DFT results

When K₂AuPuO₆ (I4/mmm, No. 139) is calculated with r2SCAN+U, the mean Bader effective charge Q_B of K is 0.88 e, the mean Bader effective charge Q_B of Au is 1.29 e, the mean Bader effective charge Q_B of Pu is 2.76 e and the mean Bader effective charge Q_B of O is -0.97 e.

We ran r²SCAN on TiFe₄Ga (F4̄3m, No. 216) and found that its mean Bader effective charge Q_B of Ti is 1.32 e, its mean Bader effective charge Q_B of Fe is -0.33 e and its mean Bader effective charge Q_B of Ga is -0.01 e.

We ran r²SCAN on RaZrN₂ (P4/nmm, No. 129) and found that its mean Bader effective charge Q_B of Ra is 1.42 e, its mean Bader effective charge Q_B of Zr is 2.21 e and its mean Bader effective charge Q_B of N is -1.82 e.

When BaLaCuSe3 (Cmcm) is calculated with r2SCAN+rVV10, the mean Bader effective charge Q_B of Ba is 1.46 e, the mean Bader effective charge Q_B of La is 1.81 e, the mean Bader effective charge Q_B of Cu is 0.29 e and the mean Bader effective charge Q_B of Se is -1.19 e.

We ran r²SCAN on CrCo₂Ni₆ (Fmmm, No. 69) and found that its mean Bader effective charge Q_B of Cr is 0.83 e, its mean Bader effective charge Q_B of Co is 0.05 e and its mean Bader effective charge Q_B of Ni is -0.16 e.

When CaY₄Pd₁₅ (P4/mmm, No. 123) is calculated with r²SCAN, the mean Bader effective charge Q_B of Ca is 1.33 e, the mean Bader effective charge Q_B of Y is 1.74 e and the mean Bader effective charge Q_B of Pd is -0.55 e.

We ran r²SCAN on Ti₄SnSb (I4mm, No. 107) and found that its mean Bader effective charge Q_B of Ti is 0.90 e, its mean Bader effective charge Q_B of Sn is -1.77 e and its mean Bader effective charge Q_B of Sb is -1.83 e.

We ran r²SCAN on LaMg₅Zn₂ (Immm, No. 71) and found that its mean Bader effective charge Q_B of La is 1.32 e, its mean Bader effective charge Q_B of Mg is 1.01 e and its mean Bader effective charge Q_B of Zn is -3.18 e.

We ran r²SCAN on V4Al5 (I4/mmm) and found that its mean Bader effective charge Q_B of V is 0.22 e and its mean Bader effective charge Q_B of Al is -0.17 e.

When Ti₄Nb₄Ir (I4/mmm, No. 139) is calculated with r²SCAN, the mean Bader effective charge Q_B of Ti is 0.95 e, the mean Bader effective charge Q_B of Nb is -0.40 e and the mean Bader effective charge Q_B of Ir is -2.20 e.

When Na6BaHg2 (P4/mmm) is calculated with r²SCAN, the mean Bader effective charge Q_B of Na is 0.28 e, the mean Bader effective charge Q_B of Ba is 1.22 e and the mean Bader effective charge Q_B of Hg is -1.46 e.

We ran r²SCAN on Tm₈CoIn₃ (P6₃mc, No. 186) and found that its mean Bader effective charge Q_B of Tm is 1.17 e, its mean Bader effective charge Q_B of Co is -2.78 e and its mean Bader effective charge Q_B of In is -2.20 e.

When Ni3InAs (Pbcm) is calculated with r²SCAN, the mean Bader effective charge Q_B of Ni is -0.08 e, the mean Bader effective charge Q_B of In is 0.50 e and the mean Bader effective charge Q_B of As is -0.25 e.

We ran r²SCAN on Sc₂IrSn (P4/mmm, No. 123) and found that its mean Bader effective charge Q_B of Sc is 1.50 e, its mean Bader effective charge Q_B of Ir is -1.93 e and its mean Bader effective charge Q_B of Sn is -1.08 e.

We ran r²SCAN on TiRh₄Al₅ (P4/mmm, No. 123) and found that its mean Bader effective charge Q_B of Ti is 0.72 e, its mean Bader effective charge Q_B of Rh is -2.18 e and its mean Bader effective charge Q_B of Al is 1.60 e.

When Cs₂MgCdBr₆ (R3̄m, No. 166) is calculated with r2SCAN+rVV10, the mean Bader effective charge Q_B of Cs is 0.86 e, the mean Bader effective charge Q_B of Mg is 1.72 e, the mean Bader effective charge Q_B of Cd is 1.09 e and the mean Bader effective charge Q_B of Br is -0.76 e.